r²SCAN+rVV10 run on bcc W (110) on perovskite CaSnO3 (100) finished: closest atomic contact across the interface = 2.05 Å, dipole-induced potential shift at the interface = 0.948 eV
r²SCAN+rVV10 run on I4/mmm Gd2BiO2(103) on Pnma SrGd2O4(001) finished: closest atomic contact across the interface = 2.17 Å, dipole-induced potential shift at the interface = 0.84 eV
r²SCAN+rVV10 run on trigonal GeO2 (10-11) on orthorhombic Si2CN4 (100) finished: closest atomic contact across the interface = 1.60 Å
r²SCAN+rVV10 run on B20 PdGa (110) on X1-La2SiO5 (100) finished: closest atomic contact across the interface = 1.93 Å, dipole-induced potential shift at the interface = 2.30 eV